orthorhombic ScHf2Sn [Cmcm] was studied in r2SCAN, where its electric field gradient Vzz at Sc equals -2.32 ×10²¹ V/m², its electric field gradient asymmetry η at the scandium nucleus equals 0.01, its Sc quadrupolar coupling magnitude equals 12.3 MHz, its highest zero-field quadrupole resonance frequency of the Sc nuclei equals 2.64 MHz, its electric field gradient Vzz at Sn equals -2.94 ×10²¹ V/m² and its electric field gradient asymmetry η at the tin nucleus equals 0.35.
monoclinic FePd2Ni [P2/m] was studied in PET-OMat-S (machine-learned potential), where its bulk modulus equals 121 GPa.
Within r2SCAN+rVV10, rhombohedral SrPb2Br6 [R-3m] is found to have a convex hull distance ΔE_hull of 49 meV per atom, a cohesive energy per atom of 3.36 eV/atom, a mass per unit volume of 5.10 g cm⁻³ and a formation energy with SOC of -1.397 eV/atom.
monoclinic Zn4CrSe5 [Cm] was studied in HSE06, where its theoretical smallest direct gap equals 1.41 eV.
Within r2SCAN, tetragonal Y2PtAu3Al4 [P-4m2] is found to have an elastic constant C11 of 170 GPa, an elastic constant C12 of 74.8 GPa, an elastic constant C13 of 101 GPa, an elastic constant C33 of 169 GPa, an elastic constant C44 of 46.1 GPa and an elastic constant C66 of 31.8 GPa.
chalcopyrite MgGeP2 (100) grown on rhombohedral CaCN2 (01-12) was studied in r2SCAN+rVV10, where its ideal work of separation equals 0.41 J m⁻², its shortest interatomic distance across the interface equals 1.81 Å and its interface dipole potential equals 1.92 eV.
Holes in tetragonal ZrCuSiP [P4/nmm] was studied in r2SCAN+SOC (remark: The undoped crystal's own electrons and holes change the coefficient by 10 μV/K or more up to 10²¹ per cm³ at 300 K, up to 10²¹ at 600 K and up to 10²¹ at 900 K, and the second set's often at heavier doping and lower temperature too. Those values, of which some even have their sign reversed, hang on the overlap, and on giving electrons and holes the same relaxation time. r2SCAN can close a real gap. HSE06 gives these bands no gap), where its S (300 K, doping 1e+18 cm⁻³) equals -7 μV/K, its S (300 K, doping 1e+19 cm⁻³) equals -7 μV/K and its S (300 K, doping 1e+21 cm⁻³) equals -13 μV/K.
cubic SmCuO3 [Pm-3m] was studied in TASK, where its total magnetic moment per atom equals 0.95 μB/atom.
Within r2SCAN+rVV10, amorphous Sb52Te48 (remark: a learned potential made the glass) is found to have a mass density ρm of 5.992 g cm⁻³, a Young's modulus (Y) of 23.628 GPa, a mean coordination of 2.787, an average bond length d_avg of 2.909 Å and a formation energy of 0.030 eV/atom.
Within r2SCAN+rVV10, K2SnSe3 [P-1] is found to have an elastic constant C11 of 33.9 GPa, an elastic constant C12 of 7.6 GPa, an elastic constant C13 of 7.8 GPa, an elastic constant C22 of 33.6 GPa, an elastic constant C23 of 15.9 GPa and an elastic constant C33 of 28.4 GPa.
Within r2SCAN, FeNi6Cu [P4/mmm] is found to have a minimum iron–nickel bond distance d_min of 2.47 Å, a minimum Ni–Ni interatomic distance of 2.47 Å and a minimum nickel–copper bond distance d_min of 2.48 Å.
monoclinic sodium hexafluorocobaltate (Na3CoF6) [P21/c] was studied in HSE06, where its theoretical smallest direct gap equals 4.17 eV.